First-principles data

formula  symmetry  theory  result
tetragonal GaAlP₂  P4̄m2  PET-OMat-S+D3(BJ) (machine-learned potential)  conventional cell volume 161.7 Å³; number of formula units Z 2
rhombohedral Cd₃HgZn₃Se₇  R3m  LDA  conventional cell volume (hexagonal axes) 1053 Å³; number of atoms in the cell 42